Calculated properties

LiCaMgAlS₄ in Pc, #7 by GGA-PBEsol → total magnetic moment 0.00 μB per formula unit
Bi₄GeTe₄ in P3̄m1, #164 by rev-vdW-DF2 → total magnetic moment 0.00 μB per formula unit
RbLi2ScF6 in R-3c by r²SCAN → total magnetic moment 0.00 μB per formula unit
tetragonal SiS2 in I-42d by r²SCAN → total magnetic moment 0.00 μB per formula unit